Calculated properties

nadorite (PbSbO2Cl) by r2SCAN -> net moment 0.00 μB/formula unit
Al2O3 (I4/m, No. 87) by r2SCAN -> net magnetic moment 0.00 μB per formula unit
Cu8InSn3S12 (P1, No. 1) by B3LYP -> total magnetic moment 0.00 μB per formula unit
Ni3RhS6 (R3, No. 146) by r2SCAN -> magnetic moment 2.99 μB/formula unit
Ga3AsSe3 (Pc, No. 7) by r2SCAN+rVV10 -> total spin moment per formula unit 0.00 μB
VFeRuPt (Pmmm) by r2SCAN -> total magnetic moment per formula unit 2.50 μB
NiRhO(AsO4) (C2/c, No. 15) by r2SCAN+U -> magnetic moment 0.00 μB per formula unit
Hf2NiGa8 (P4/mmm, No. 123) by r2SCAN -> magnetic moment 0.00 μB per formula unit
Ag15Cd8ZnGe7BSe32 (P1, No. 1) by PBEsol -> magnetic moment 0.00 μB/formula unit
AlTa3N4 (P63/mmc, No. 194) by r2SCAN -> magnetic moment per formula unit 0.00 μB
PbO (Ibam, No. 72) by r2SCAN -> magnetic moment 0.00 μB/formula unit
RbAuH2 (P63/mmc, No. 194) by r2SCAN -> magnetic moment per formula unit 0.00 μB
GaAl2Se3 (P63/mcm) by r2SCAN+D4 -> net moment 0.00 μB/formula unit
KCa3Pd8 (R3m) by r2SCAN -> total spin moment 0.00 μB/formula unit
Sr2CeWS6 (P4/mmm, No. 123) by PBE (remark: doubtful) -> net moment 0.00 μB/formula unit
monoclinic ScOF (P21/c, No. 14) by r2SCAN -> net magnetic moment 0.00 μB per formula unit